Simulation summary

r²SCAN run on orthorhombic Mg₃Cu₂Ga₉ (#71) finished: mean Bader charge (Mg) = 1.58 e, mean Bader charge (Cu) = -0.38 e, mean Bader charge (Ga) = -0.44 e
r²SCAN run on rhombohedral Tl₂SrCr₂O₈ (#166) finished: mean Bader charge (Tl) = 0.87 e, mean Bader charge (Sr) = 1.71 e, mean Bader charge (Cr) = 2.17 e, mean Bader charge (O) = -0.97 e
r2SCAN+U run on triclinic Mn₂P₃O₁₀ (#2) finished: mean Bader charge (Mn) = 1.78 e, mean Bader charge (P) = 3.88 e, mean Bader charge (O) = -1.52 e
r²SCAN run on Nd2Co12P7 (P-6) finished: mean Bader charge (Nd) = 1.53 e, mean Bader charge (Co) = 0.15 e, mean Bader charge (P) = -0.69 e